According to Boltzmann equation in the hybrid HSE06, Na2 O2 Pt1 [Immm] (temperature: 300) has an average lattice thermal conductivity at 300 K from the Boltzmann transport equation (HSE06) of 21.07 W m⁻¹ K⁻¹, a phonon thermal conductivity κph in the direction where it is lowest, from the Boltzmann equation with HSE06 at 300 K of 6.78 W m⁻¹ K⁻¹, a ratio of largest to smallest principal lattice thermal conductivity at 300 K from the phonon Boltzmann equation at the HSE06 level of 7.10, an average phonon linewidth-to-frequency ratio at 300 K from the Boltzmann transport equation with HSE06 of 1.50 % and a coherence fraction κC/κL at 300 K (HSE06, BTE) of 0.81 %.
At the r²SCAN level, Al1 O4 V1 [Cmcm] (for T = 600 K) shows a κph ∥ a of 11 W m⁻¹ K⁻¹, a κL,b of 9.5 W m⁻¹ K⁻¹ and a lattice part of the thermal conductivity along c of 9.1 W m⁻¹ K⁻¹.
At the OFR2 level, Ag2 Cu4 Ni1 [R3m] (at 15 gigapascals) shows a near-Fermi-level density of states (DOS, window half-width ≈ 0.2 eV) of 0.418 states/eV per atom and a highest spin magnetic moment among all atomic sites of 0.002 μ_B.
At the PET-OMat-S (machine-learned potential) level, Ag1 Fe1 Ni2 [R-3m] shows a lowest optical phonon frequency at Γ (imaginary shown as negative) of 68.72 cm-1.
According to r²SCAN, Ga4 Ni1 Y1 [Cmcm] has a mean phonon frequency ⟨ω⟩ for Y atoms of 136 cm-1, a mean phonon frequency ⟨ω⟩ for Ni atoms of 195 cm-1 and a mean phonon frequency ⟨ω⟩ for Ga atoms of 143 cm-1.
According to r2SCAN+rVV10, Al2 Si1 Te1 [I-42d] has a B/G of 1.83, a longitudinal sound velocity of 5.58 km s⁻¹, a S-wave velocity VS of 3.14 km s⁻¹, a mean sound velocity vm of 3.49 km s⁻¹, a characteristic Debye temperature Θ of 350 K and a glass limit of κ_lat of 0.75 W m⁻¹ K⁻¹.
At the r²SCAN level, Gd5As2O10F [P1] shows a shortest As–O bond length of 1.77 Å, a shortest Gd–O bond length of 2.20 Å and a shortest Gd–F bond length of 2.36 Å.
According to r2SCAN+rVV10, WNi3P5 [Pmn21] has an E_form of -0.42 eV atom⁻¹.
According to r2SCAN+rVV10, Fm-3m Al(110) on top of C2/m BaBiO3(10-1) (remark: this method failed a lab check: work of separation) has a work of interfacial separation of 3.12 J m-2.
At the HSE06 with spin–orbit coupling level, free carriers (electrons) in Ba1 Ca1 Si1 [P4/nmm] shows a S at carrier concentration 1e+18 cm⁻³ and T = 900 K of -205 μV K⁻¹, a S at carrier concentration 1e+19 cm⁻³ and T = 900 K of -244 μV K⁻¹ and a S at carrier concentration 1e+20 cm⁻³ and T = 900 K of -133 μV K⁻¹.
According to r2SCAN+rVV10, La6ZnBi2 [P-62m] has a 11 component of the elastic stiffness tensor in Voigt notation of 69.3 GPa, a 12 component of the elastic stiffness tensor in Voigt notation of 29.8 GPa, a 13 component of the elastic stiffness tensor in Voigt notation of 33.9 GPa, a 33 component of the elastic stiffness tensor in Voigt notation of 69.2 GPa and a 44 component of the elastic stiffness tensor in Voigt notation of 28.7 GPa.
According to SevenNet-l3i5 (machine-learned potential), Mo6 Nb2 Ta1 [C2/m] has a bulk modulus B0 of 240 GPa.